We ran GGA-PBEsol on C8 Cr3 Hf2 Ta3 in P2/m (+3% strain applied along the [001] axis) and found that its lattice parameter a is 5.337 Å, its b lattice parameter is 3.095 Å, its unit-cell edge length c is 10.31 Å, its mass density is 11.42 g cm⁻³, its mean nearest-neighbour (NN) spacing is 2.141 Å and its min. Ta–1NN distance is 2.193 Å.